Formula & Space group & Case & Functional & Remark & Energy relative to the ferromagnetically initialized state [meV per Mn atom] \\
\hline
GaAl$_{2}$Mn & P6$_{3}$/mmc & AFM ↑↑↓↓ & WC & doubtful: it includes the strain energy of another functional's geometry & 7.517 \\